Computed values

Within r2SCAN, Nb3VRu in C2/m is found to have a worst-axis ρ_0λ of 15.6 ×10⁻¹⁶ Ω m².
YAu4Ga in P2/m was studied in r2SCAN, where its worst-axis ρ_0λ equals 17.7 ×10⁻¹⁶ Ω m².
PdRhO3 in Cmmm was studied in r2SCAN, where its worst-axis ρ_0λ equals 57.0 ×10⁻¹⁶ Ω m².
Within r2SCAN, CaY2GeC in P4/mmm is found to have a worst-axis ρ_0λ of 120 ×10⁻¹⁶ Ω m².
AuSn4As3 in R3m was studied in r2SCAN+rVV10, where its worst-axis ρ_0λ equals 164 ×10⁻¹⁶ Ω m².
Mg8NiIn5 in I-4 was studied in r2SCAN, where its worst-axis ρ_0λ equals 24.1 ×10⁻¹⁶ Ω m².
SrAu9Al3 in C2/m was studied in r2SCAN, where its worst-axis ρ_0λ equals 18.4 ×10⁻¹⁶ Ω m².
Within r2SCAN, Zr2Co3Ni in R-3m is found to have a worst-axis ρ_0λ of 12.3 ×10⁻¹⁶ Ω m² and a spin polarization P of the electric current of 15 %.
CrSbS2 in R-3m was studied in r2SCAN, where its worst-axis ρ_0λ equals 422 ×10⁻¹⁶ Ω m².
Mn2FeAlC in P4/mmm was studied in r2SCAN, where its worst-axis ρ_0λ equals 30.8 ×10⁻¹⁶ Ω m².
Within r2SCAN, V2RhPtH in P4/mmm is found to have a worst-axis ρ_0λ of 10.2 ×10⁻¹⁶ Ω m².
Within r2SCAN, MgPtGa5 in P4/mmm is found to have a worst-axis ρ_0λ of 11.9 ×10⁻¹⁶ Ω m².
Co2Pd in I4/mmm was studied in r2SCAN, where its worst-axis ρ_0λ equals 8.64 ×10⁻¹⁶ Ω m² and its spin polarization P of the electric current equals 36 %.
La2RhAgC in P4/mmm was studied in r2SCAN, where its worst-axis ρ_0λ equals 21.2 ×10⁻¹⁶ Ω m².
La4Co2Sn in Cc was studied in r2SCAN, where its worst-axis ρ_0λ equals 95.1 ×10⁻¹⁶ Ω m².
Within r2SCAN, La2In3Ge2 in C2/m is found to have a worst-axis ρ_0λ of 25.3 ×10⁻¹⁶ Ω m².
BaAlSi2 in Pnma was studied in r2SCAN, where its worst-axis ρ_0λ equals 157 ×10⁻¹⁶ Ω m².
Within r2SCAN, Hf2Ni3Au in P4mm is found to have a worst-axis ρ_0λ of 26.9 ×10⁻¹⁶ Ω m².
Within r2SCAN, Ni6RhZn2 in C2/m is found to have a worst-axis ρ_0λ of 10.9 ×10⁻¹⁶ Ω m² and a spin polarization P of the electric current of 62 %.
DyRh2Ge2 in I4/mmm was studied in r2SCAN, where its worst-axis ρ_0λ equals 20.9 ×10⁻¹⁶ Ω m².
WRu6Al5 in Cmmm was studied in r2SCAN, where its worst-axis ρ_0λ equals 13.4 ×10⁻¹⁶ Ω m².
La2Mg4NiPd in Amm2 was studied in r2SCAN, where its worst-axis ρ_0λ equals 39.6 ×10⁻¹⁶ Ω m².
Within r2SCAN, LaMgIn2Al in I-4m2 is found to have a worst-axis ρ_0λ of 25.0 ×10⁻¹⁶ Ω m².
MgPd5As in P4/mmm was studied in r2SCAN, where its worst-axis ρ_0λ equals 19.8 ×10⁻¹⁶ Ω m².